Calculated properties

[r2SCAN] tetragonal RuMg2Y2 [I4/mmm]: real part of the dielectric function at 633 nm = -6.5, imaginary part of the dielectric function at 633 nm = 20
[r2SCAN] CoNiP6 [C2/m]: real part of the dielectric function at 633 nm = 20, imaginary part of the dielectric function at 633 nm = 10
[r2SCAN] tetragonal ZnPd3 [I4/mmm]: real part of the dielectric function at 633 nm = -6.9, imaginary part of the dielectric function at 633 nm = 25
[r2SCAN] monoclinic Zn2Cu4Ca3 [C2/m]: real part of the dielectric function at 633 nm = -11, imaginary part of the dielectric function at 633 nm = 7.6
[r2SCAN] tetragonal Nb4N5 [I4/m]: real part of the dielectric function at 633 nm = -6.8, imaginary part of the dielectric function at 633 nm = 25
[r2SCAN] hexagonal GaNiLi [P63/mmc]: real part of the dielectric function at 633 nm = -9.0, imaginary part of the dielectric function at 633 nm = 10
[r2SCAN] cubic InMn3C [Pm-3m]: real part of the dielectric function at 633 nm = 1.6, imaginary part of the dielectric function at 633 nm = 19
[r2SCAN] tetragonal AuCu2GeS4 [I-42m]: real part of the dielectric function at 633 nm = 7.1, imaginary part of the dielectric function at 633 nm = 1.2
[r2SCAN] Y4Ni11In20 [C2/m]: real part of the dielectric function at 633 nm = 0.14, imaginary part of the dielectric function at 633 nm = 21
[r2SCAN] cubic ZnRhRuTi [F-43m]: real part of the dielectric function at 633 nm = 7.0, imaginary part of the dielectric function at 633 nm = 21
[r2SCAN] HfZrGa [Fmmm]: real part of the dielectric function at 633 nm = 1.0, imaginary part of the dielectric function at 633 nm = 15
[r2SCAN] Rb3LiTl2F9 [P-3m1]: real part of the dielectric function at 633 nm = 0.73, imaginary part of the dielectric function at 633 nm = 1.1